Computed values

When Ca2Cu15Ga2 (R-3m, no. 166) is calculated with r2SCAN, the interband imaginary permittivity ε″ at 3 eV is 7.6 and the interband imaginary permittivity ε″ at 5 eV is 4.8.
When molybdenum trioxide (Pc, no. 7) is calculated with r2SCAN+rVV10, the Mo 4d PDOS per atom integrated over occupied states is 3.3, the molybdenum 4d band centre (filled states only, valence band top at zero) is -4.67 eV, the O 2p PDOS per atom integrated over occupied states is 4.7 and the oxygen 2p band centre (filled states only, valence band top at zero) is -2.97 eV.